Calculated properties

Compound & Space group & Case & Method & Result \\
\hline
Li2CN2 & I4/mmm & at 600 K & r²SCAN & constant-volume heat capacity 2.98 MJ/(m³ K); specific-heat-weighted anharmonic phonon linewidth in percent of frequency 5.2 \\
GaPO$_{3}$S & P1 & for T = 600 K & r²SCAN & constant-volume heat capacity 2.18 MJ/(m³ K) \\
Na$_{2}$S$_{2}$O$_{8}$ (sodium peroxydisulfate) & P$\bar{1}$ & for T = 300 K & r²SCAN & constant-volume heat capacity 2.18 MJ/(m³ K) \\
AlAsO4 & I-4 & at 600 K & r²SCAN & constant-volume heat capacity 2.22 MJ/(m³ K) \\